First-principles data

Formula, Space group, Theory, Electron effective mass [m0]
TlPuO3(SeO3), P1, r2SCAN, 21.00